Calculated properties

compound & space group & functional & result \\
\hline
FePd7 & Fm-3m & r²SCAN & volume of the conventional unit cell (Z = 4) 469.8 Å³; volume per atom 14.68 Å³ \\
TiW4 & C2/m & r²SCAN & unit-cell volume (10 atoms) 158.6 Å³ \\
ErPd3Zn2 & P63/mmc & r²SCAN & unit-cell volume 199.6 Å³; number of formula units Z 2 \\
GeSi$_{5}$ & No. 12 & SCAN & volume of the conventional unit cell 489.4 Å³; number of atoms in the cell 24 \\
NbZrN$_{2}$ & No. 187 & LAK & conventional cell volume (4 atoms) 47.08 Å³ \\
SrCaGa6 & Imma & r2SCAN+rVV10 & volume of the conventional unit cell (32 atoms) 681.6 Å³ \\
SbF3 & Fm-3m & GGA-PBEsol & cell volume V 174.6 Å³; number of formula units Z 4 \\
ordered Sn$_{0.5}$Ge$_{0.5}$Se$_{2}$ & No. 5 & HSE & cell volume (12 atoms) 372.3 Å³ \\
V2Mn2Fe11Ge5 & R-3m & GGA-PBE & volume of the unit cell (hexagonal axes) 696.6 Å³; number of formula units Z 3; volume per atom 11.61 Å³ \\
ZrWN & No. 74 & r2SCAN+SOC & cell volume V 162.6 Å³; number of atoms in the cell 12 \\
PtIrCu$_{2}$ & No. 160 & optB88-vdW & unit cell volume (hexagonal axes, 12 atoms) 165.6 Å³; volume per atom 13.80 Å³ \\
GaAl$_{2}$B$_{2}$Sb$_{5}$ & No. 44 & GGA-PBEsol & conventional cell volume 481.9 Å³; number of formula units Z 2; volume per atom 24.10 Å³ \\